Computed values

Compound & Space group & Functional & Remark & Result \\
\hline
Sn4TeSe3 & Pm & r²SCAN+rVV10 & - & magnetic moment 0.00 μB/formula unit \\
Hf$_{2}$SnN$_{3}$ & R-3m, no. 166 & r²SCAN+rVV10 & - & net moment per formula unit 0.00 μB \\
YGa & Cmcm, no. 63 & revPBE & - & total magnetic moment 0.00 μB/formula unit \\
Mg$_{2}$CrAsO$_{6}$ & Cmcm, no. 63 & r2SCAN meta-GGA & - & M$_{tot}$ 0.00 μB per formula unit \\
PbCl2-type BaBrCl & Pnma & r²SCAN+D3 & - & total magnetic moment 0.00 μB per formula unit \\
dolomite-type SrSn(BO3)2 & R-3 & HSE06 hybrid DFT & - & net moment per formula unit 0.00 μB \\
Fe$_{4}$AsP & Imma, no. 74 & HSE06 hybrid DFT & not the ground state; doubtful: it relaxed to a cell whose proportions differ from the given one's by over 8% & total magnetic moment 12.74 μB per formula unit \\
ReWS$_{3}$Se & P3m1, no. 156 & rVV10 & another spin order may be lower & magnetic moment 0.51 μB per formula unit \\